Calculated properties

## Ti5Mn4Au [P4/mmm, tetragonal]
r2SCAN results
interband ε_2 at 0.5 eV: 64
interband ε_2 at 0.75 eV: 49
interband ε_2 at 1 eV: 40
interband ε_2 at 1.25 eV: 29
interband ε_2 at 1.5 eV: 27
interband ε_2 at 2 eV: 23

## IrAl6Ge2 [P-62m, hexagonal]
r2SCAN results
interband ε_2 at 0.5 eV: 19
interband ε_2 at 0.75 eV: 34
interband ε_2 at 1 eV: 33
interband ε_2 at 1.25 eV: 21
interband ε_2 at 1.5 eV: 22
interband ε_2 at 2 eV: 36

## CaF [P4/nmm, tetragonal]
r2SCAN+rVV10 results
interband ε_2 at 3 eV: 1.8
interband ε_2 at 5 eV: 1.4

## CaPdZn2Si [Imm2, orthorhombic]
r2SCAN results
interband ε_2 at 3 eV: 6.8
interband ε_2 at 5 eV: 6.7